Zn$_3$RuCa$_2$ (R$\bar{3}$m, #166) | PBEsol+DMFT | γ: 7.206 mJ/(mol K²)
W$_3$NbS$_3$Se$_5$ (P3m1, #156), under an applied pressure of 3 GPa | PBEsol+DMFT | γ: 7.87 mJ/(mol K²)
Pt$_4$Rh, (110) thin film, thickness ≈ 9 Å, indexed as {210} in the underlying cubic cell, Co substituted for the outermost Pt | PBEsol+DMFT | γ: 107.15 mJ/(mol K²)
WMoGe$_4$ (Cmmm, #65), under an applied pressure of 9 GPa | PBEsol+DMFT | γ: 2.448 mJ/(mol K²)
Cr$_2$W, (001) thin film, thickness t ≈ 13 Å | PBEsol+DMFT | γ: 22.476 mJ/(mol K²)
Pd$_8$NbZr$_3$ (C2/m, #12) | PBEsol+DMFT | γ: 15.70 mJ/(mol K²)
AlNbHf$_2$ (P4/mmm, #123), keeping the Hf$_2$ZrAl lattice | PBEsol+DMFT | γ: 10.684 mJ/(mol K²)
NiMn$_7$ (Pmmm, #47), +1.5% (001) biaxial strain | PBEsol+DMFT | γ: 53.488 mJ/(mol K²)
W$_3$Ti (Immm, #71), (010) surface plane, film 4.4 angstroms in thickness | PBEsol+DMFT | γ: 12.560 mJ/(mol K²)
Ga$_3$RuMg$_2$ (R$\bar{3}$m, #166), -3% (0001) biaxial strain | PBEsol+DMFT | γ: 5.160 mJ/(mol K²)
L12 Co$_3$Ti (Pm$\bar{3}$m, #221), under uniaxial strain of +2.4% in the [111] direction, other dimensions fixed | PBEsol+DMFT | γ: 25.032 mJ/(mol K²)
HfV2S4Se2 (P-3m1) | PBEsol+DMFT | γ: 51.111 mJ/(mol K²)
MnIrV (P6$_3$/mmc, #194) | PBEsol+DMFT | γ: 10.200 mJ/(mol K²)
Ru2NiAl3 (P4/mmm), on the lattice of Ru2RhAl3 | PBEsol+DMFT | γ: 7.470 mJ/(mol K²)
Al$_8$Ag$_2$RhTi (P422, #89), keeping the TiRhCu$_2$Al$_8$ lattice | PBEsol+DMFT | γ: 19.84 mJ/(mol K²)
MgTi$_6$S$_2$ (P$\bar{6}$2m, #189) | PBEsol+DMFT | γ: 7.974 mJ/(mol K²)
CoMo$_2$Ge (F$\bar{4}$3m, #216), keeping the Fe$_2$CoGe lattice | PBEsol+DMFT | γ: 13.140 mJ/(mol K²)
Ti2RhNiSb2 (R3m), (11-20) surface, 4.2 Å film | PBEsol+DMFT | γ: 33.900 mJ/(mol K²)
Hf2Ti2CN3 (P-3m1) | PBEsol+DMFT | γ: 5.976 mJ/(mol K²)
RuLiS$_3$ (R$\bar{3}$, #148) | PBEsol+DMFT | γ: 6.760 mJ/(mol K²)
AlMn$_2$ (I4/mcm, #140) | PBEsol+DMFT (remark: not the ground state) | γ: 14.730 mJ/(mol K²)
RuHf$_2$Zr (P4mm, #99) | PBEsol+DMFT | γ: 10.132 mJ/(mol K²)
Co$_3$TaB$_2$ (P6/mmm, #191) | PBEsol+DMFT | γ: 8.220 mJ/(mol K²)
WNbO$_4$ (I4$_1$md, #109), (110) surface plane, film 4.9 angstroms in thickness | PBEsol+DMFT | γ: 2.448 mJ/(mol K²)
Mn$_4$WNb$_5$ (P4/mmm, #123), (110) surface plane, film 4.3 angstroms in thickness | PBEsol+DMFT | γ: 39.44 mJ/(mol K²)
GaRh$_3$ (Pm$\bar{3}$m, #221) | PBEsol+DMFT | γ: 13.264 mJ/(mol K²)
Co$_2$YLa (Amm2, #38) | PBEsol+DMFT | γ: 8.864 mJ/(mol K²)
HfTi (Pmma, #51) | PBEsol+DMFT | γ: 4.888 mJ/(mol K²)
LaNiGeN (P4/nmm) | PBEsol+DMFT | γ: 5.076 mJ/(mol K²)
Ag$_3$CuBr$_4$Cl$_4$ (C2/m, #12) | PBEsol+DMFT | γ: 13.54 mJ/(mol K²)
CuPt$_2$Ni (Pmmm, #47) | PBEsol+DMFT | γ: 27.404 mJ/(mol K²)
CuRu$_2$Ta (Fm$\bar{3}$m, #225) | PBEsol+DMFT | γ: 14.108 mJ/(mol K²)